HSE run on Au8ZnAl2 (C2/m) finished: calculated E_gap = 0.00 eV
HSE run on diamond-cubic Ge (No. 227), nitrogen–vacancy pair (N_Ge–V_Ge) finished: binding energy E_b for N_Ge^{+} + V_Ge^{-} → (N_Ge–V_Ge)^{0} (positive means attraction) = 1.71 eV, binding energy E_b for N_Ge^{0} + V_Ge^{-} → (N_Ge–V_Ge)^{-} (positive means attraction) = 1.86 eV, binding energy E_b for N_Ge^{0} + V_Ge^{2-} → (N_Ge–V_Ge)^{2-} (positive means attraction) = 1.77 eV, binding energy E_b for N_Ge^{-} + V_Ge^{2-} → (N_Ge–V_Ge)^{3-} (positive means attraction) = 1.53 eV
r²SCAN run on cubic barium gallium ruthenium oxide (Ba2GaRuO6) (No. 225) finished: B/G = 1.82, longitudinal elastic wave velocity (v_l) = 6.41 km/s, sound velocity v_T (shear mode) = 3.61 km/s, v_m = 4.01 km/s, Debye temperature = 512 K, minimum lattice thermal conductivity κ_min = 1.4 W m-1 K-1
r2SCAN+rVV10 run on amorphous Si65Al18B17 oxynitride with 64% N (remark: a learned potential made the glass) finished: v_L = 9.04 km/s, shear wave speed = 5.19 km/s
r²SCAN run on rhombohedral francium potassium gallium fluoride (Fr2KGa3F12) (No. 166) finished: electric field gradient V_zz at Ga = -9.29 ×10²¹ V/m², η of the EFG at Ga = 0.02, magnitude of the Ga quadrupole coupling constant = 38.4 MHz, maximum gallium nuclear quadrupole resonance (NQR) frequency = 19.2 MHz
HSE run on scheelite-type RbReO4(1 0 1) surface, terminated by O over O, Re and O, from the bulk band edges finished: surface ionization energy = 9.83 eV
r²SCAN run on CaBe2Ge2-type UCo2P2 finished: D(E_F) with spin-orbit interaction = 0.45 per eV per atom
r²SCAN run on tetragonal Nb-Cu-Ga compound NbCuGa (No. 139) finished: niobium 4d density of states at the Fermi energy per eV per niobium atom = 0.84, copper 3d density of states at the Fermi energy per eV per copper atom = 0.11, gallium 4s density of states at the Fermi energy per eV per gallium atom = 0.022, gallium 4p density of states at the Fermi energy per eV per gallium atom = 0.16
r²SCAN run on tetragonal calcium magnesium gallium nitride (Ca2MgGaN) (No. 123) finished: imaginary part of the dielectric constant due to interband transitions at 0.5 eV = 24, imaginary part of the dielectric constant due to interband transitions at 0.75 eV = 18, imaginary part of the dielectric constant due to interband transitions at 1 eV = 20, imaginary part of the dielectric constant due to interband transitions at 1.25 eV = 15, imaginary part of the dielectric constant due to interband transitions at 1.5 eV = 5.8, imaginary part of the dielectric constant due to interband transitions at 2 eV = 3.4
r2SCAN and HSE06 run on tetragonal CsNi(CN)2Br (No. 139) finished: ε_∞ = 3.14, refr. index = 1.77, optical anisotropy Δn = 0.007, reflectance R (hν < E_g) = 0.078, electronic polarizability = 14.6 Å³ per formula unit, highest polar LO phonon frequency = 2188 cm-1
GGA-PBEsol run on MgScHf (P4/nmm), (100) surface, 9.5 Å film finished: surface energy γ = 1.45 J/m²
r2SCAN+U shifted to the HSE06 gap run on rhombohedral potassium thallium uranium iodide (KTl2UI6) (No. 146) finished: n(E ⊥ c) at 589 nm = 2.08, real part of the refractive index for E ∥ c at 589 nm = 2.05
HSE run on BiCdSe2Br (C2/m) finished: calculated E_gap = 2.02 eV
PBEsol+SOC run on tetragonal Sc-Co-Zn compound Sc3Co2Zn (No. 123) finished: mean density of states in a window of roughly ±0.2 eV centred on E_F = 0.606 states/eV per atom, maximum atom-resolved spin moment = 0.016 μ_B
r²SCAN run on CsHTe3 (P21) finished: frequency of the lowest Γ-point optical mode (negative values denote imaginary frequencies) = 18.52 cm-1, average high-frequency dielectric constant = 5.924, polarization-averaged long-wavelength refractive index = 2.434
r2SCAN+U+rVV10 run on trigonal InVSbF6 (No. 143) finished: conduction-band density-of-states effective mass = 0.90 mₑ, 300 K effective density of conduction-band states N_C = 2.1e+19 cm^-3, energy difference from the first conduction band to the next with the same spin = 0.88 eV, separation between E_c↑ and E_c↓ = 0.04 eV, hole mass = 17 mₑ, effective hole mass for density of states calculations = 7.5 mₑ
r2SCAN+rVV10 run on In2ThBr6 (C2/c) finished: volume = 31.6 A^3/atom
TASK run on monoclinic zirconium molybdenum oxide (ZrMo2O8) (No. 12), ε_[001] = -1.6%, uniaxial finished: hole eff. mass (directional harmonic avg.) = 2.435 mₑ
r²SCAN run on Ca2Mg3Si4 (C2/m) finished: volume = 21.4 A^3/atom
GGA-PBEsol run on triclinic scandium gold oxide (Sc3AuO6) (No. 2) finished: bulk elastic modulus = 177 GPa
HSE run on orthorhombic Sc-Mo-Al-In compound ScMo2AlIn3 (No. 42) finished: calculated E_gap = 0.00 eV
r2SCAN+rVV10 with HSE06 band edges run on monolayer PtSSe stacked on monolayer W0.25Mo0.75S2 (remark: this method failed a lab check: barrier for holes) finished: valence-band offset (bottom layer minus the top layer) = -0.106 eV
r²SCAN run on rhombohedral Sc-Co-Pd compound Sc4CoPd2 (No. 166) finished: ρλ along the worst axis = 20.2 ×10⁻¹⁶ Ω m²
r2SCAN+rVV10 run on triclinic C2H4CuN8O2(1 0 -1) surface (No. 2), terminated by H over N finished: calculated E_g,surf = 1.58 eV